Calculated properties

We ran r²SCAN on Ta<sub>5</sub>Ru in Cmmm, no. 65 (+3% strain applied along the [100] axis) and found that its largest Ru–ligand distance in the first coordination shell is 2.879 Å and its average transverse strain is -0.898 %.